{"compound": "Au₄BaSn₁₂", "space_group": "Im3̄, #204", "method": "r2SCAN", "unit cell volume (Z = 2) [Å³]": 903.0}
{"compound": "Ga₆NP₅", "space_group": "P3m1, #156", "method": "PBEsol", "volume of the unit cell (12 atoms) [Å³]": 223.2}
{"compound": "I₆K₃Lu", "space_group": "C2, #5", "method": "r2SCAN+rVV10", "volume of the conventional unit cell (Z = 2) [Å³]": 921.2}
{"compound": "Cu₂InSSe₂", "space_group": "Cc, #9", "method": "r2SCAN", "unit cell volume (24 atoms) [Å³]": 524.2}
{"compound": "Co₁₅Ga₂Pr₂", "space_group": "R3̄m, #166", "method": "PBE", "conventional cell volume (hexagonal axes, 57 atoms) [Å³]": 763.2, "volume per atom [Å³]": 13.39}
{"compound": "ordered CdS₀.₇₅Se₀.₂₅", "space_group": "R3m, #160", "method": "PBE", "conventional cell volume (hexagonal axes) [Å³]": 647.7, "number of atoms in the cell": 24}
{"compound": "Cd₂O₄SnZn", "space_group": "Imm2, #44", "method": "MACE-MPA-0 (machine-learned potential)", "volume of the conventional unit cell (16 atoms) [Å³]": 292.3}
{"compound": "Co₂IrMn", "space_group": "P4/mmm, #123", "method": "r2SCAN", "volume of the unit cell (Z = 1) [Å³]": 50.88}
{"compound": "TaPt3Ni", "space_group": "C2/c", "method": "r2SCAN+rVV10", "volume of the conventional unit cell (20 atoms) [Å³]": 291.4}
{"compound": "Ce₂O₂Te (cerium oxytelluride)", "space_group": "I4/mmm, #139", "method": "MACE-MPA-0 (machine-learned potential)", "unit cell volume [Å³]": 210.3, "number of formula units Z": 2, "volume per atom [Å³]": 21.03}
{"compound": "CaLiS₃Y", "space_group": "C2/m, #12", "method": "r2SCAN", "conventional cell volume (24 atoms) [Å³]": 509.3}
{"compound": "Ag₂LaTe₄Y", "space_group": "P2₁, #4", "method": "N12", "unit cell volume [Å³]": 479.2, "number of formula units Z": 2}
{"compound": "Ga₂In₄P₅Sb", "space_group": "C2/m, #12", "method": "r2SCAN", "cell volume V (Z = 2) [Å³]": 494.8}
{"compound": "Ag₃Bi₈S₁₃", "space_group": "C2/m, #12", "method": "r2SCAN+rVV10", "conventional cell volume (Z = 2) [Å³]": 1153, "volume per atom [Å³]": 24.03}
{"compound": "P₂PbZn", "space_group": "I4̄2d, #122", "method": "r2SCAN", "conventional cell volume (Z = 4) [Å³]": 381.9}
{"compound": "BiOF (bismuth oxyfluoride)", "space_group": "Pnma, #62", "method": "r2SCAN", "unit cell volume (12 atoms) [Å³]": 194.4}